First-principles data

r2SCAN meta-GGA predicts that Sn2In2SrBa (No. 194) has a states at the Fermi level per eV per atom of its element (Ba 5d) of 0.33, a states at the Fermi level per eV per atom of its element (Sr 4d) of 0.31, a states at the Fermi level per eV per atom of its element (In 5s) of 0.065, a states at the Fermi level per eV per atom of its element (In 5p) of 0.22, a states at the Fermi level per eV per atom of its element (Sn 5s) of 0.014 and a states at the Fermi level per eV per atom of its element (Sn 5p) of 0.20.

r2SCAN meta-GGA predicts that Pt14MoNb (No. 123) has a states at the Fermi level per eV per atom of its element (Nb 4d) of 0.37, a states at the Fermi level per eV per atom of its element (Mo 4d) of 1.11 and a states at the Fermi level per eV per atom of its element (Pt 5d) of 0.77.

r2SCAN meta-GGA gives Pd4CaP3 (No. 123) a states at the Fermi level per eV per atom of its element (Ca 3d) of 0.32, a states at the Fermi level per eV per atom of its element (Pd 4d) of 0.42 and a states at the Fermi level per eV per atom of its element (P 3p) of 0.48.

r2SCAN+rVV10 predicts that PdSr2Sb2 (No. 12) has a states at the Fermi level per eV per atom of its element (Sr 4d) of 0.25, a states at the Fermi level per eV per atom of its element (Pd 4d) of 0.12, a states at the Fermi level per eV per atom of its element (Sb 5s) of 0.024 and a states at the Fermi level per eV per atom of its element (Sb 5p) of 0.37.

r2SCAN meta-GGA predicts that La2Pd5Sb3 (Cmc21) has a states at the Fermi level per eV per atom of its element (La 5d) of 0.42, a states at the Fermi level per eV per atom of its element (La 4f) of 0.059, a states at the Fermi level per eV per atom of its element (Pd 4d) of 0.28, a states at the Fermi level per eV per atom of its element (Sb 5s) of 0.027 and a states at the Fermi level per eV per atom of its element (Sb 5p) of 0.41.

r2SCAN meta-GGA gives Co5Fe (No. 123) a states at the Fermi level per eV per atom of its element (Fe 3d) of 0.45 and a states at the Fermi level per eV per atom of its element (Co 3d) of 0.54.

r2SCAN meta-GGA gives PdNiSc2 (No. 123) a states at the Fermi level per eV per atom of its element (Sc 3d) of 0.58, a states at the Fermi level per eV per atom of its element (Ni 3d) of 0.49 and a states at the Fermi level per eV per atom of its element (Pd 4d) of 0.17.

r2SCAN meta-GGA gives filled skutterudite Co4LaP12 a states at the Fermi level per eV per atom of its element (La 5d) of 0.55, a states at the Fermi level per eV per atom of its element (La 4f) of 0.18, a states at the Fermi level per eV per atom of its element (Co 3d) of 0.89 and a states at the Fermi level per eV per atom of its element (P 3p) of 0.23.

r2SCAN meta-GGA gives SnPd2Lu (No. 225) a states at the Fermi level per eV per atom of its element (Lu 5d) of 0.46, a states at the Fermi level per eV per atom of its element (Lu 4f) of 0.001, a states at the Fermi level per eV per atom of its element (Pd 4d) of 0.24, a states at the Fermi level per eV per atom of its element (Sn 5s) of 0.032 and a states at the Fermi level per eV per atom of its element (Sn 5p) of 0.49.

r2SCAN meta-GGA gives GaNiIr2 (No. 225) a states at the Fermi level per eV per atom of its element (Ir 5d) of 0.69, a states at the Fermi level per eV per atom of its element (Ni 3d) of 1.36, a states at the Fermi level per eV per atom of its element (Ga 4s) of 0.015 and a states at the Fermi level per eV per atom of its element (Ga 4p) of 0.11.

r2SCAN meta-GGA predicts that InPdZr (No. 189) has a states at the Fermi level per eV per atom of its element (Zr 4d) of 0.87, a states at the Fermi level per eV per atom of its element (Pd 4d) of 0.19, a states at the Fermi level per eV per atom of its element (In 5s) of 0.019 and a states at the Fermi level per eV per atom of its element (In 5p) of 0.14.

r2SCAN meta-GGA gives Sn5Cu3Sr2 (No. 72) a states at the Fermi level per eV per atom of its element (Sr 4d) of 0.27, a states at the Fermi level per eV per atom of its element (Cu 3d) of 0.11, a states at the Fermi level per eV per atom of its element (Sn 5s) of 0.062 and a states at the Fermi level per eV per atom of its element (Sn 5p) of 0.41.

r2SCAN meta-GGA predicts that Ru3Zr2Si4 (No. 15) has a states at the Fermi level per eV per atom of its element (Zr 4d) of 0.50, a states at the Fermi level per eV per atom of its element (Ru 4d) of 0.43 and a states at the Fermi level per eV per atom of its element (Si 3p) of 0.086.

r2SCAN+rVV10 gives Bi2Ag2Ba (No. 11) a states at the Fermi level per eV per atom of its element (Ba 5d) of 0.29, a states at the Fermi level per eV per atom of its element (Ag 4d) of 0.090, a states at the Fermi level per eV per atom of its element (Bi 6s) of 0.023 and a states at the Fermi level per eV per atom of its element (Bi 6p) of 0.63.

r2SCAN meta-GGA predicts that La3Ni4P4 (Immm) has a states at the Fermi level per eV per atom of its element (La 5d) of 0.50, a states at the Fermi level per eV per atom of its element (La 4f) of 0.055, a states at the Fermi level per eV per atom of its element (Ni 3d) of 0.50 and a states at the Fermi level per eV per atom of its element (P 3p) of 0.20.

r2SCAN meta-GGA predicts that Ga2SrBa2 (No. 164) has a states at the Fermi level per eV per atom of its element (Ba 5d) of 0.31, a states at the Fermi level per eV per atom of its element (Sr 4d) of 0.11, a states at the Fermi level per eV per atom of its element (Ga 4s) of 0.025 and a states at the Fermi level per eV per atom of its element (Ga 4p) of 0.22.

r2SCAN meta-GGA gives Au3Ca2 (No. 127) a states at the Fermi level per eV per atom of its element (Ca 3d) of 0.28 and a states at the Fermi level per eV per atom of its element (Au 5d) of 0.036.

r2SCAN meta-GGA predicts that Ag8Au2Sn (C2/m) has a states at the Fermi level per eV per atom of its element (Ag 4d) of 0.045, a states at the Fermi level per eV per atom of its element (Au 5d) of 0.065, a states at the Fermi level per eV per atom of its element (Sn 5s) of 0.084 and a states at the Fermi level per eV per atom of its element (Sn 5p) of 0.60.

r2SCAN+rVV10 predicts that Sr3BaAs3 (No. 198) has a states at the Fermi level per eV per atom of its element (Ba 5d) of 0.28, a states at the Fermi level per eV per atom of its element (Sr 4d) of 0.34, a states at the Fermi level per eV per atom of its element (As 4s) of 0.008 and a states at the Fermi level per eV per atom of its element (As 4p) of 1.79.

r2SCAN meta-GGA predicts that CuAg2Zn6 (C2/c) has a states at the Fermi level per eV per atom of its element (Cu 3d) of 0.055, a states at the Fermi level per eV per atom of its element (Ag 4d) of 0.028 and a states at the Fermi level per eV per atom of its element (Zn 3d) of 0.004.

r2SCAN meta-GGA gives YAu4Ge2 (Cmmm) a states at the Fermi level per eV per atom of its element (Y 4d) of 0.44, a states at the Fermi level per eV per atom of its element (Au 5d) of 0.078, a states at the Fermi level per eV per atom of its element (Ge 4s) of 0.063 and a states at the Fermi level per eV per atom of its element (Ge 4p) of 0.24.

r2SCAN meta-GGA predicts that AlGaRhNi (No. 47) has a states at the Fermi level per eV per atom of its element (Ni 3d) of 0.53, a states at the Fermi level per eV per atom of its element (Rh 4d) of 0.51, a states at the Fermi level per eV per atom of its element (Ga 4s) of 0.033, a states at the Fermi level per eV per atom of its element (Ga 4p) of 0.23 and a states at the Fermi level per eV per atom of its element (Al 3p) of 0.24.

r2SCAN meta-GGA gives CuAu6 (R-3m) a states at the Fermi level per eV per atom of its element (Cu 3d) of 0.099 and a states at the Fermi level per eV per atom of its element (Au 5d) of 0.081.

r2SCAN meta-GGA predicts that Cu2NbGe (P4/mmm) has a states at the Fermi level per eV per atom of its element (Cu 3d) of 0.13, a states at the Fermi level per eV per atom of its element (Nb 4d) of 1.00, a states at the Fermi level per eV per atom of its element (Ge 4s) of 0.001 and a states at the Fermi level per eV per atom of its element (Ge 4p) of 0.080.

r2SCAN meta-GGA gives PdMn4Ti5 (No. 123) a states at the Fermi level per eV per atom of its element (Ti 3d) of 0.37, a states at the Fermi level per eV per atom of its element (Mn 3d) of 0.47 and a states at the Fermi level per eV per atom of its element (Pd 4d) of 0.11.

r2SCAN+rVV10 predicts that Bi4Pt3Ce3 (No. 220) has a states at the Fermi level per eV per atom of its element (Ce 5d) of 0.50, a states at the Fermi level per eV per atom of its element (Ce 4f) of 1.80, a states at the Fermi level per eV per atom of its element (Pt 5d) of 0.25, a states at the Fermi level per eV per atom of its element (Bi 6s) of 0.015 and a states at the Fermi level per eV per atom of its element (Bi 6p) of 0.51.

r2SCAN+rVV10 gives SnBa3N (No. 221) a states at the Fermi level per eV per atom of its element (Ba 5d) of 0.52, a states at the Fermi level per eV per atom of its element (Sn 5s) of 0.011, a states at the Fermi level per eV per atom of its element (Sn 5p) of 2.41 and a states at the Fermi level per eV per atom of its element (N 2p) of 1.35.

r2SCAN+rVV10 gives Sc3Br7Cl (No. 8) a states at the Fermi level per eV per atom of its element (Sc 3d) of 1.30, a states at the Fermi level per eV per atom of its element (Br 4p) of 0.038 and a states at the Fermi level per eV per atom of its element (Cl 3p) of 0.062.

r2SCAN meta-GGA gives La2BiNF (I-4m2) a states at the Fermi level per eV per atom of its element (La 5d) of 0.062, a states at the Fermi level per eV per atom of its element (La 4f) of 0.024, a states at the Fermi level per eV per atom of its element (Bi 6s) of 0.011, a states at the Fermi level per eV per atom of its element (Bi 6p) of 0.56, a states at the Fermi level per eV per atom of its element (N 2p) of 0.050 and a states at the Fermi level per eV per atom of its element (F 2p) of 0.003.

r2SCAN meta-GGA gives RhP (rhodium monophosphide) (No. 62) a states at the Fermi level per eV per atom of its element (Rh 4d) of 0.51 and a states at the Fermi level per eV per atom of its element (P 3p) of 0.21.

r2SCAN+U predicts that Sr3FeGe2O9 (P-3m1) has a states at the Fermi level per eV per atom of its element (Sr 4d) of 0.009, a states at the Fermi level per eV per atom of its element (Fe 3d) of 0.19, a states at the Fermi level per eV per atom of its element (Ge 4s) of 0.003, a states at the Fermi level per eV per atom of its element (Ge 4p) of 0.008 and a states at the Fermi level per eV per atom of its element (O 2p) of 0.29.

r2SCAN meta-GGA predicts that Sc2MgRh4Zn (R-3m) has a states at the Fermi level per eV per atom of its element (Sc 3d) of 0.31, a states at the Fermi level per eV per atom of its element (Rh 4d) of 0.39 and a states at the Fermi level per eV per atom of its element (Zn 3d) of 0.010.